Calculated properties

Y<sub>2</sub>SeBr<sub>2</sub> [R-3m] / r2SCAN+rVV10 / colour CIELAB (L*): 66 / colour CIELAB (a*): 10 / colour CIELAB (b*): -18 / colour CIELAB (C*): 21
KMo<sub>3</sub>Te<sub>3</sub> [P6<sub>3</sub>/m] / r2SCAN+rVV10 / density: 6.39 g/cm³ / energy above competing phases: -78 meV/atom / cohesive energy: 4.35 eV/atom
Ga<sub>3</sub>SiCN<sub>3</sub> [Pm] / r2SCAN+D3(BJ)-ATM / lowest optical phonon at the zone centre (negative if imaginary): 147.8 cm⁻¹ / mean electronic relative permittivity: 5.593 / long-wavelength refractive index (mean over directions): 2.365
LaWB4 [Cmmm] / HSE / computed band gap: 0.0 eV
Ge<sub>2</sub>AsO<sub>6</sub> [P4<sub>2</sub>/mnm] / r²SCAN / density: 5.93 g/cm³ / energy above competing phases: 174 meV/atom / cohesive energy: 4.53 eV/atom / states at Fermi level: 0.20 per eV per atom
CuAuAl2Te4 [I-4] / r2SCAN+rVV10 / volume: 28 Å³/atom
Tl<sub>2</sub>PbRh<sub>2</sub>O<sub>6</sub> [C2/m] / r²SCAN / mean Bader basin volume (Tl): 26.1 Å³ / mean Bader basin volume (Pb): 15.3 Å³ / mean Bader basin volume (Rh): 12.3 Å³ / mean Bader basin volume (O): 12.5 Å³
Cd<sub>2</sub>SnSiAs<sub>4</sub> [I-42m] / r2SCAN+rVV10 / interband ε2 (3 eV): 8.9 / interband ε2 (5 eV): 11
Sr<sub>2</sub>ZnAl<sub>6</sub> [C2/m], fixed Ca<sub>2</sub>ZnAl<sub>6</sub> cell / GGA-PBEsol / density of states within about 0.2 eV of the Fermi level: 0.361 states/eV per atom
ZnMoN2 [P63/mmc] / r2SCAN shifted to the HSE06 gap / refractive index at 589 nm (across c): 4.21 / refractive index at 589 nm (along c): 3.25
CoNi<sub>2</sub>Sn<sub>4</sub> [C2/m] / r²SCAN / mean Bader charge (Co): -0.41 e / mean Bader charge (Ni): -0.40 e / mean Bader charge (Sn): 0.30 e
BaSr<sub>2</sub>MgSi<sub>2</sub>O<sub>8</sub> [P-3m1] / HSE / volume: 13 Å³/atom
AgScS<sub>2</sub> [P-3m1], Zr incorporated on the Sc sublattice / r2SCAN with HSE06 band edges (remark: further charges may be stable) / transition level above valence band (+1/0): 1.92 eV / transition level below conduction band (+1/0): 0.01 eV
ZrAu3 [Pmmn], (001) surface, ending in 2 Au over ZrAu / r²SCAN / tensile surface stress averaged over directions: 2.9 N/m
Si2Te [Cmcm] / r2SCAN + SOC (remark: The undoped crystal's own electrons and holes change the coefficient by 10 μV/K or more up to 10²⁰ per cm³ at 300 K, up to 10²⁰ at 600 K and up to 10²⁰ at 900 K, and the second set's often at heavier doping and lower temperature too. Those values, of which some even have their sign reversed, hang on the overlap, and on giving electrons and holes the same relaxation time. r2SCAN can close a real gap. HSE06 gives these bands a gap of 0.05 eV) / undoped conductivity over relaxation time (300 K): 15 ×10¹⁸ per Ω m s / undoped conductivity over relaxation time (600 K): 19 ×10¹⁸ per Ω m s / undoped conductivity over relaxation time (900 K): 24 ×10¹⁸ per Ω m s
KAgPdF<sub>6</sub> [P312] / r2SCAN shifted to the HSE06 gap / refractive index at long wavelengths: 1.68 / electronic permittivity: 2.84 / refractive index at 589 nm: 1.80 / birefringence at long wavelengths: 0.166 / birefringence at 589 nm: 0.290 / Abbe number: 4.4